DFT results

Q: What does PBEsol+DMFT give for tetragonal Ni2SrSi2 in I4/mmm, #139?
A: The long-time d-shell moment in the paramagnet (maximum over sites) is 0.059 μ_B, the highest instantaneous on-site magnetic moment of the d electrons is 0.970 μ_B and the QP mass enhancement is 1.152.

Task: estimate the PBEsol+DMFT result for tetragonal Ag2Pd9Fe in P4/mmm, #123.
Answer: long-time d-shell moment in the paramagnet (maximum over sites) 3.142 μ_B and highest instantaneous on-site magnetic moment of the d electrons 3.238 μ_B

Q: What does PBEsol+DMFT give for trigonal In2CuAg2Co in P3m1, #156?
A: The long-time d-shell moment in the paramagnet (maximum over sites) is 1.257 μ_B, the highest instantaneous on-site magnetic moment of the d electrons is 1.682 μ_B and the QP mass enhancement is 3.574.

Task: estimate the PBEsol+DMFT result for tetragonal Mn3SrO4 in P4/mmm, #123 (in the unit cell of SrCu3O4).
Answer: long-time d-shell moment in the paramagnet (maximum over sites) 4.717 μ_B and highest instantaneous on-site magnetic moment of the d electrons 4.745 μ_B

Task: estimate the PBEsol+DMFT result for the cubic GaNiPtRh (1 1 0) surface in F-43m, #216 (6.3 Å thick).
Answer: long-time d-shell moment in the paramagnet (maximum over sites) 0.739 μ_B and highest instantaneous on-site magnetic moment of the d electrons 1.193 μ_B

Q: What does PBEsol+DMFT give for tetragonal Mo2BaO4 in I41/amd, #141 (in the unit cell of CaMo2O4)?
A: The long-time d-shell moment in the paramagnet (maximum over sites) is 1.309 μ_B and the highest instantaneous on-site magnetic moment of the d electrons is 1.971 μ_B.

Q: What does PBEsol+DMFT give for tetragonal PdPtFeNb in I-4m2, #119?
A: The long-time d-shell moment in the paramagnet (maximum over sites) is 2.005 μ_B and the highest instantaneous on-site magnetic moment of the d electrons is 2.442 μ_B.

Task: estimate the PBEsol+DMFT result for cubic PtRuHfMg in F-43m, #216.
Answer: long-time d-shell moment in the paramagnet (maximum over sites) 0.022 μ_B, highest instantaneous on-site magnetic moment of the d electrons 1.377 μ_B and QP mass enhancement 1.041

Q: What does PBEsol+DMFT give for WMoPt2Al4 in Pmmm?
A: The long-time d-shell moment in the paramagnet (maximum over sites) is 0.283 μ_B, the highest instantaneous on-site magnetic moment of the d electrons is 1.732 μ_B and the QP mass enhancement is 1.088.

Task: estimate the PBEsol+DMFT result for a neutral W interstitial in VNbW2O10 in P4mm (28-atom cell).
Answer: long-time d-shell moment in the paramagnet (maximum over sites) 0.903 μ_B and highest instantaneous on-site magnetic moment of the d electrons 1.586 μ_B

Task: estimate the PBEsol+DMFT result for BaCaMnO4 in I4mm (+1.5% uniaxial strain along [001], other dimensions held).
Answer: long-time d-shell moment in the paramagnet (maximum over sites) 2.929 μ_B and highest instantaneous on-site magnetic moment of the d electrons 3.135 μ_B

Q: What does PBEsol+DMFT give for monoclinic Zn5Ti in P2/m, #10?
A: The long-time d-shell moment in the paramagnet (maximum over sites) is 0.408 μ_B, the highest instantaneous on-site magnetic moment of the d electrons is 1.818 μ_B and the QP mass enhancement is 1.276.

Q: What does PBEsol+DMFT give for TiIn6 in Fm-3m (on the lattice of ZrIn6)?
A: The long-time d-shell moment in the paramagnet (maximum over sites) is 0.359 μ_B, the highest instantaneous on-site magnetic moment of the d electrons is 1.744 μ_B and the QP mass enhancement is 1.142.

Q: What does PBEsol+DMFT give for tetragonal Fe2LaGe2 in I4/mmm, #139?
A: The long-time d-shell moment in the paramagnet (maximum over sites) is 0.473 μ_B, the highest instantaneous on-site magnetic moment of the d electrons is 1.829 μ_B and the QP mass enhancement is 1.517.

Task: estimate the PBEsol+DMFT result for Mo3TaC2N2 in R-3m.
Answer: long-time d-shell moment in the paramagnet (maximum over sites) 0.219 μ_B, highest instantaneous on-site magnetic moment of the d electrons 1.744 μ_B and QP mass enhancement 1.169

Q: What does PBEsol+DMFT give for La3RuZn2 in P4/mmm?
A: The long-time d-shell moment in the paramagnet (maximum over sites) is 0.190 μ_B, the highest instantaneous on-site magnetic moment of the d electrons is 1.506 μ_B and the QP mass enhancement is 1.062.

Q: What does PBEsol+DMFT give for tetragonal CuNi2Au4Co in P4mm, #99?
A: The long-time d-shell moment in the paramagnet (maximum over sites) is 1.721 μ_B and the highest instantaneous on-site magnetic moment of the d electrons is 1.901 μ_B.

Task: estimate the PBEsol+DMFT result for tetragonal Ni5PdPtCo in P4/mmm, #123 (under uniaxial strain of +0.5% in the [110] direction).
Answer: long-time d-shell moment in the paramagnet (maximum over sites) 1.573 μ_B and highest instantaneous on-site magnetic moment of the d electrons 1.861 μ_B

Q: What does PBEsol+DMFT give for L10 IrMn in P4/mmm (+5.4% shear strain between [110] and [001])?
A: The long-time d-shell moment in the paramagnet (maximum over sites) is 3.061 μ_B and the highest instantaneous on-site magnetic moment of the d electrons is 3.355 μ_B.

Task: estimate the PBEsol+DMFT result for rhombohedral PtRu in R-3m, #166.
Answer: long-time d-shell moment in the paramagnet (maximum over sites) 0.249 μ_B, highest instantaneous on-site magnetic moment of the d electrons 1.617 μ_B and QP mass enhancement 1.187

Task: estimate the PBEsol+DMFT result for hexagonal Ni5Pr in P6/mmm, #191.
Answer: long-time d-shell moment in the paramagnet (maximum over sites) 0.179 μ_B, highest instantaneous on-site magnetic moment of the d electrons 1.031 μ_B and QP mass enhancement 1.766

Task: estimate the PBEsol+DMFT result for a Ba atom occupying a Sr lattice site in monoclinic Ni2YSrGe4 in C2, #5 (site fraction 1/4).
Answer: long-time d-shell moment in the paramagnet (maximum over sites) 0.066 μ_B and highest instantaneous on-site magnetic moment of the d electrons 0.986 μ_B

Task: estimate the PBEsol+DMFT result for trigonal BiIn5Cu2Ni2 in P3m1, #156.
Answer: long-time d-shell moment in the paramagnet (maximum over sites) 0.047 μ_B, highest instantaneous on-site magnetic moment of the d electrons 0.951 μ_B and QP mass enhancement 1.119

Q: What does PBEsol+DMFT give for KRhSe2 in R-3m?
A: The long-time d-shell moment in the paramagnet (maximum over sites) is 0.003 μ_B and the highest instantaneous on-site magnetic moment of the d electrons is 1.169 μ_B.

Q: What does PBEsol+DMFT give for the cubic RhVSb (1 1 0) surface in F-43m, #216 (10.6 Å thick)?
A: The long-time d-shell moment in the paramagnet (maximum over sites) is 2.531 μ_B and the highest instantaneous on-site magnetic moment of the d electrons is 2.899 μ_B.

Q: What does PBEsol+DMFT give for orthorhombic NbTaP2 in Pmm2, #25?
A: The long-time d-shell moment in the paramagnet (maximum over sites) is 0.042 μ_B, the highest instantaneous on-site magnetic moment of the d electrons is 1.715 μ_B and the QP mass enhancement is 1.044.

Q: What does PBEsol+DMFT give for tetragonal ReNb8 in I4/mmm, #139?
A: The long-time d-shell moment in the paramagnet (maximum over sites) is 0.109 μ_B, the highest instantaneous on-site magnetic moment of the d electrons is 1.736 μ_B and the QP mass enhancement is 1.105.

Q: What does PBEsol+DMFT give for orthorhombic RhNiFe2Ge8 in Immm, #71?
A: The long-time d-shell moment in the paramagnet (maximum over sites) is 0.511 μ_B, the highest instantaneous on-site magnetic moment of the d electrons is 1.698 μ_B and the QP mass enhancement is 1.564.

Task: estimate the PBEsol+DMFT result for W substituting for Nb in NbRh in P4/mmm (6.25% W).
Answer: long-time d-shell moment in the paramagnet (maximum over sites) 0.130 μ_B and highest instantaneous on-site magnetic moment of the d electrons 1.731 μ_B

Task: estimate the PBEsol+DMFT result for trigonal CuCo in P-3m1, #164 (at 10 GPa).
Answer: long-time d-shell moment in the paramagnet (maximum over sites) 0.661 μ_B, highest instantaneous on-site magnetic moment of the d electrons 1.565 μ_B and QP mass enhancement 1.919

Q: What does PBEsol+DMFT give for TiOsIrIn in F-43m?
A: The long-time d-shell moment in the paramagnet (maximum over sites) is 0.057 μ_B, the highest instantaneous on-site magnetic moment of the d electrons is 1.496 μ_B and the QP mass enhancement is 1.037.

Q: What does PBEsol+DMFT give for rhombohedral Al3Ni2CoPtRu in R3m, #160 ((1,1) superlattice)?
A: The long-time d-shell moment in the paramagnet (maximum over sites) is 1.330 μ_B, the highest instantaneous on-site magnetic moment of the d electrons is 1.768 μ_B and the QP mass enhancement is 3.178.